DFT results

compound	symmetry	case	theory	remark	result
RhGeS	P2_1	-	DFT (r2SCAN)	-	wavenumber ν̃ of the most intense IR line 170 cm⁻¹; integrated intensity of the strongest infrared absorption band 166 km/mol; total IR intensity 926 km/mol; highest polar LO phonon frequency 398 cm⁻¹
LaPaC2 (10-14)	R-3m	-	RPBE	-	E_ads(N) from RPBE -1.15 eV
glassy N25Si75 (ρ = 2.549 g/cm³)	-	-	r²SCAN+rVV10	a learned potential made the glass	harmonic specific heat at 100 K 0.247 kJ/(kg K); harmonic specific heat at 150 K 0.410 kJ/(kg K); harmonic specific heat at 200 K 0.540 kJ/(kg K); harmonic specific heat at 250 K 0.639 kJ/(kg K); harmonic specific heat at 300 K 0.714 kJ/(kg K); harmonic specific heat at 400 K 0.814 kJ/(kg K)
RbAg3S2	C2/m	interstitial H	DD-RSH-CAM	-	charge-state transition level (+1/−1) referenced to the VBM 1.35 eV; charge-state transition level (+1/−1) under the CBM 0.20 eV
ScNb2Pd9	P4/mmm	-	DFT (r2SCAN)	-	3d-projected local density of states at the Fermi level per eV per scandium atom 0.20; 4d-projected local density of states at the Fermi level per eV per niobium atom 2.33; 4d-projected local density of states at the Fermi level per eV per palladium atom 0.22
P-6m2 WC(11-20)/R-3c Ga2O3(0001) junction	-	-	r²SCAN+rVV10	-	shortest nearest-neighbor distance across the interface 2.06 Å; interfacial dipole shift 0.30 eV
zinc-blende CdSe	F-43m	(331) surface	r²SCAN+rVV10	may be polar	surface energy σ 0.64 J m-2
α-TiNI	Pmmn	N_{I} defect, at the chemical potentials of the host's decomposition phases	r²SCAN+rVV10 with HSE06 band edges	further charges may be stable	formation energy in the 0 charge state with the Fermi level at the valence band maximum 2.44 eV; formation energy in the -2 charge state with the Fermi level at the valence band maximum 3.01 eV
Sr2Cu2TeSeF2	P4mm	-	DFT (r2SCAN)	-	V_zz at the Se nucleus -3.36 ×10²¹ V/m²; Se-site field-gradient asymmetry parameter 0.00; V_zz at the F nucleus 0.36 ×10²¹ V/m²; F-site field-gradient asymmetry parameter 0.79
NiSbAsO6	P-31c	-	r²SCAN+U	-	average on-site IFC (Ni) 131 N/m; average on-site IFC (Sb) 632 N/m; average on-site IFC (As) 569 N/m; average on-site IFC (O) 270 N/m
BaIn6Bi4	P-6m2	-	r²SCAN+rVV10	-	ρλ figure of merit along the worst transport axis 46.3 ×10⁻¹⁶ Ω m²
C12H20N4O12P4	P-1	-	r²SCAN+rVV10	-	hole effective mass m_h* at 12° from [010] 12 m₀; hole effective mass at 20 degrees from the direction perpendicular to the bc plane 25 m₀